{"compound": "NaSn₂VCl₈", "space_group": "P2/m", "method": "r2SCAN+U+rVV10", "volume [Å³/atom]": 26}
{"compound": "CrTiO₄", "space_group": "P2/c", "method": "r2SCAN+U", "magnetisation [T]": 0.40}